r²SCAN+U and HSE06 gives MgCrO3 (space group P-1, no. 2) a total (electronic + ionic) dielectric constant of 15.3.
r²SCAN and HSE06 gives NaLiYb2F8 (space group Cmcm) a total (electronic + ionic) dielectric constant of 11.9.
PBEsol+U gives beta-CrPO4 a total (electronic + ionic) dielectric constant of 8.2.
r2SCAN predicts that PKU-5 (Al4B6O15) has a total (electronic + ionic) dielectric constant of 5.5.
r2SCAN gives BaSrCu2S2F2 (space group P4mm) (+1.2% shear strain between [110] and [001]) a total (electronic + ionic) dielectric constant of 13.0.
r²SCAN and r²SCAN+rVV10 predicts that Cs2PdBi2 (space group Cmcm, no. 63) has a total (electronic + ionic) dielectric constant of 13.6.
r²SCAN+D3(BJ)-ATM gives Li3Ag2AuF6 (space group C2/m, no. 12) a total (electronic + ionic) dielectric constant of 7.8.
PBEsol gives Zn5Se4Te (space group Imm2) (remark: doubtful) a total (electronic + ionic) dielectric constant of 10.7.
r2SCAN predicts that Zn2SiO4 (space group Pmn2_1, no. 31) has a total (electronic + ionic) dielectric constant of 6.3. Experimentally, Zn2SiO4 (willemite) has a static permittivity of 6.6 (ceramic, millimeter-wave frequency).
r2SCAN gives ZnAlON (space group Pmc21) a total (electronic + ionic) dielectric constant of 9.1.
PBEsol gives BiSbO3 (space group Pna2_1, no. 33) a total (electronic + ionic) dielectric constant of 30.7.
r2SCAN predicts that K2NaIrH6 (space group Fm-3m, no. 225) (+1.6% biaxial strain in the (110) plane) has a total (electronic + ionic) dielectric constant of 8.5.
r2SCAN gives Y2O2(CO3) (space group Cmcm) a total (electronic + ionic) dielectric constant of 12.1.
PBEsol predicts that SrO2 (space group Cmcm) (+2% biaxial strain in the (001) plane) has a total (electronic + ionic) dielectric constant of 7.3.
PBEsol predicts that ordered In0.8Al0.2P (space group I-4, no. 82) (remark: doubtful) has a total (electronic + ionic) dielectric constant of 13.2.
r2SCAN gives Ba2SrCl6 (space group P-62m, no. 189) a total (electronic + ionic) dielectric constant of 9.6.
PBEsol predicts that tetragonal double perovskite Sr2CdWO6 (at 6 GPa) has a total (electronic + ionic) dielectric constant of 26.7.
r²SCAN+U and HSE06 predicts that BaCr(AsO4)2 (space group C2/m, no. 12) has a total (electronic + ionic) dielectric constant of 13.4.
r2SCAN gives Ga3AsS3 (space group Cm, no. 8) a total (electronic + ionic) dielectric constant of 10.1.
LDA gives body-centered tetragonal NbO2 (space group I4_1/a, no. 88) a total (electronic + ionic) dielectric constant of 55.9. Measurements on it find a static permittivity of 17.5 (low-temperature tetragonal, along c, 298 K, IR reflectance oscillator fit).
r²SCAN and r²SCAN+rVV10 gives CsYZnTe3 (space group Cmcm, no. 63) a total (electronic + ionic) dielectric constant of 11.2.
r2SCAN predicts that Ba5Dy8Zn4O21 (space group I4/m, no. 87) has a total (electronic + ionic) dielectric constant of 18.6.
r2SCAN predicts that ilmenite KSbO3 has a total (electronic + ionic) dielectric constant of 7.1.
PBE+D3 predicts that LiIO3 (space group P6_3, no. 173) has a total (electronic + ionic) dielectric constant of 8.8. Experimentally, LiIO3 (P63) has a static permittivity of 6.6 (for longitudinal-wave transducer element).